cubic CoTa in Pm-3m by r2SCAN meta-GGA (remark: not the ground state) => lattice parameter a 3.072 angstrom, density ρ 13.74 g/cc, average nearest-neighbor distance 2.661 angstrom